Simulation summary

At the r2SCAN+rVV10 level, 1T-TaSe2 (P-3m1) shows a rms displacement along one axis at 298 K (Ta) of 0.081 Å and a rms displacement along one axis at 298 K (Se) of 0.078 Å. At the r2SCAN meta-GGA level, monoclinic Y5Gd11O24 (C2) shows a rms displacement along one axis at 298 K (Gd) of 0.063 Å, a rms displacement along one axis at 298 K (Y) of 0.066 Å and a rms displacement along one axis at 298 K (O) of 0.077 Å. According to r2SCAN meta-GGA, Sc6SbO12 (R-3) has a rms displacement along one axis at 298 K (Sc) of 0.079 Å, a rms displacement along one axis at 298 K (Sb) of 0.055 Å and a rms displacement along one axis at 298 K (O) of 0.084 Å. At the r2SCAN+rVV10 level, cubic ReCs2Cl6 (Fm-3m) shows a rms displacement along one axis at 298 K (Cs) of 0.151 Å, a rms displacement along one axis at 298 K (Re) of 0.125 Å and a rms displacement along one axis at 298 K (Cl) of 0.150 Å.